DFT results

When orthorhombic AlAu₃Cu₂ (space group Cmmm) is calculated with r²SCAN, the electronic density of states N(EF) with SO coupling is 0.27 per eV per atom.
When cubic In₇Ir₃ (space group Im3̄m) is calculated with r²SCAN, the electronic density of states N(EF) with SO coupling is 0.45 per eV per atom.
We ran r²SCAN on tetragonal Al₂PdIr (space group P4/mmm) and found that its electronic density of states N(EF) with SO coupling is 0.21 per eV per atom.
We ran r²SCAN on tetragonal PtIr (space group P4/nmm) and found that its electronic density of states N(EF) with SO coupling is 0.97 per eV per atom and its cohesive energy with SOC is 5.75 eV per atom.
We ran r²SCAN on TaNbC (space group Pnma) and found that its electronic density of states N(EF) with SO coupling is 0.18 per eV per atom and its cohesive energy with SOC is 7.79 eV per atom.
When PtAu4 (space group Cmmm) is calculated with r²SCAN, the electronic density of states N(EF) with SO coupling is 0.37 per eV per atom.
When cubic Hf₄C₃N (space group Pm3̄m) is calculated with r²SCAN, the electronic density of states N(EF) with SO coupling is 0.16 per eV per atom and the cohesive energy with SOC is 7.81 eV per atom.
We ran r²SCAN on cubic ZrHf₃BN₃ (space group Pm3̄m) and found that its electronic density of states N(EF) with SO coupling is 0.27 per eV per atom and its cohesive energy with SOC is 7.20 eV per atom.
We ran r²SCAN on orthorhombic SnGa (space group Cmcm) and found that its electronic density of states N(EF) with SO coupling is 0.44 per eV per atom.
When FePdPt4 (space group P4/mmm) is calculated with r²SCAN, the electronic density of states N(EF) with SO coupling is 1.14 per eV per atom.
We ran r²SCAN on hexagonal In₃Au₂PdSc₃ (space group P6̄2m) and found that its electronic density of states N(EF) with SO coupling is 0.36 per eV per atom.
When Nb2WSe4S2 (space group R3m) is calculated with r2SCAN+rVV10, the electronic density of states N(EF) with SO coupling is 0.08 per eV per atom.
We ran r²SCAN on HfTiN2 (space group R-3m) and found that its electronic density of states N(EF) with SO coupling is 0.39 per eV per atom and its cohesive energy with SOC is 6.95 eV per atom.
We ran r²SCAN on LaPt6Ga4 (space group P-6m2) and found that its electronic density of states N(EF) with SO coupling is 0.44 per eV per atom.
We ran r2SCAN+rVV10 on rhombohedral InCe₃Tl₃S₈ (space group R3̄m) and found that its electronic density of states N(EF) with SO coupling is 0.99 per eV per atom.
When WAl6Ge (space group Pm-3) is calculated with r²SCAN, the electronic density of states N(EF) with SO coupling is 0.32 per eV per atom.